Calculated properties

Formula	Space group	Method	Result
monoclinic Cu3NiCl8	#12	r2SCAN+U+rVV10	unit cell volume (Z = 2) 491.5 Å³; volume per atom 20.48 Å³
rhombohedral CoAlO3	#148	PET-MAD-S 1.6 (machine-learned potential)	unit cell volume (hexagonal axes) 255.3 Å³; number of atoms in the cell 30